First-principles data

Crystal & Space group & System & Theory & Calculated energy gap [eV] \\
\hline
scheelite-type SrMoO4 & - & - & r2SCAN & 4.12 \\
BiOTeSe2 & P4/nmm & - & HSE06 & 0.00 \\
AuIrSe2 & R-3m & - & HSE06 & 1.57 \\
SrBi4Si3O13 & P63 & - & r2SCAN & 4.13 \\
V2MoSi2 & P4/mbm & - & HSE06 & 0.00 \\
FeGa3 & P42/mnm & - & LDA & 0.41 \\
KHBr2 & I4/mcm & - & PBE0 & 6.16 \\
ThCuSbO & P4/nmm & - & sX-LDA & 0.00 \\
Cd3Hg2Se3Te2 & Cm & - & HISS+SOC & 0.68 \\
In2SiO5 & P21/c & - & r2SCAN & 3.06 \\
SrZr3N4 & C2/m & - & r2SCAN & 0.00 \\
InAl2C & P63/mmc & - & HISS & 0.00 \\
B2CSe & I-42d & - & HSE06 & 1.59 \\
Hf2Ti2CN3 & Pmm2 & - & rVV10 & 0.00 \\
Ge2TeS2 & Cc & - & HSE06 & 1.90 \\
CaAg2Ge2 & I4/mmm & -1% uniaxial strain along [110] & LDA & 0.00 \\
BaO2 & Immm & - & vdW-DF2 & 1.71 \\
CrMoF7 & C2 & - & HSE06+D3 & 2.69 \\
T′-phase La2CuO4 & - & +2% biaxial strain in the (110) plane & PBEsol+DMFT & 0.00 \\
Ta2NbTe2Se4 & P3m1 & - & HSE06 & 0.00 \\
Zn2Al3Sb3Te2 & C2 & - & DD-r²SCANH with spin-orbit coupling & 2.02 \\
Au3InSn & Pmmn & - & r2SCAN & 0.00 \\
K2Cr2USe6 & C2/m & - & HSE06 & 1.56 \\
CsRbCo2Cl6 & C2/c & - & r²SCAN+U+rVV10 & 3.39 \\
BaSr3Mg2As3P & Cm & - & mBEEF & 1.65 \\
alunite (KAl3(SO4)2(OH)6) & - & - & HSE06 & 7.69 \\
Fe7Co2 & P-3m1 & +1.5% biaxial strain in the (0001) plane & HSEsol & 0.00 \\
Tl2AgPdCl6 & I4/m & - & HSE06 & 0.00 \\
ZrMo3CN3 & P3m1 & on the lattice of TiMo3CN3 & AM05 & 0.00 \\
Ba3AcSb3 & Cc & - & r²SCAN+rVV10 & 0.98 \\
SrMnP & P4/nmm & - & r²SCAN+rVV10 & 0.00 \\
Sr2Ca4SeTe5 & C2/m & - & HSE12s & 2.37 \\